First-principles data

C24H32CuN8O4S2 (space group P-1, no. 2)
functional: r2SCAN+rVV10
bulk over shear modulus: 1.92
longitudinal sound speed: 4.15 km/s
transverse sound speed: 2.30 km/s
mean sound speed: 2.57 km/s
Debye temperature: 363 K
minimum lattice thermal conductivity: 1.1 W/(m K)

CrMoO4F (space group P4/nmm, no. 129), (101) facet, terminated by half a plane of O, with half a plane of F, half a plane of O and Mo beneath
functional: r2SCAN+U
outer atoms move out from slab middle (O): 0.07 Å

ScAlSi2O7 (space group C2, no. 5)
functional: MACE-MPA-0 (machine-learned potential)
bulk modulus: 167 GPa

LiMnCoSb (space group F-43m, no. 216)
functional: r2SCAN
lead of parallel spins over the best other order: 131 meV per magnetic atom

VS2Cl2 (space group C2/m, no. 12)
functional: r2SCAN+rVV10
electron mass (at 12° from the normal to the bc plane): 3.5 m_e
electron mass (at 12° from c): 4.7 m_e
electron mass (along b): 6.4 m_e

ordered Cs0.5Rb0.5VN2 (space group F-43m, no. 216), ε_[110] = -2%, uniaxial
functional: PBEsol
energy relative to the unstrained cell: 2.529 meV/atom
uniaxial stress, positive in tension: -2.285 GPa

a-Te75Si10Ge8Ga7
functional: HSE06
remark: a learned potential made the glass
computed gap without tail states: 1.331 eV

ZrTa3 (space group Fm-3m, no. 225)
functional: sX-LDA
computed band gap: 0.00 eV

Cu2FeOCl2 (space group Cmc21)
functional: r2SCAN+U
electron density of states mass: 0.54 m_e
effective density of conduction states at 300 K: 9.8e+18 per cm³
distance to the next conduction band of its spin: 1.40 eV
hole mass: 4.6 m_e
hole density of states mass: 6.8 m_e
effective density of valence states at 300 K: 4.4e+20 per cm³

CoTiO3 (space group R-3, no. 148)
functional: r2SCAN0
remark: in its own antiferromagnetic order
net magnetic moment: 0.00 μB/atom

ZrRh4Zn2Ga (space group P4/mmm, no. 123), (101) facet, Rh-terminated, with 2 Zn beneath and, on the other side, Rh-terminated, with ZrGa beneath
functional: r2SCAN
mean surface energy: 2.35 J/m²
mean tensile surface stress averaged over directions: 2.2 N/m

YNiAl4Ge2 (space group R-3m, no. 166)
functional: PBEsol
volume: 18.2 Å³/atom

La7Ru2Ge2 (space group Imm2, no. 44)
functional: r2SCAN
interband ε2 (3 eV): 18
interband ε2 (5 eV): 6.5

HoTl(110) [Pm-3m] on Ca3PN(110) [Pm-3m]
functional: r2SCAN+rVV10
remark: this method failed a lab check: work of separation
work of separation: 1.24 J/m²

NiRh3Zn4 (space group P4/mmm, no. 123)
functional: r2SCAN
net magnetic moment: 0.00 μB/atom

Cu2ZnSiSeS3 (space group Cm, no. 8)
functional: r2SCAN
electron Frohlich coupling: 0.326
electron polaron binding: 12 meV
electron polaron mass: 0.23 m_e
hole Frohlich coupling: 0.658
hole polaron binding: 24 meV
hole polaron mass: 0.89 m_e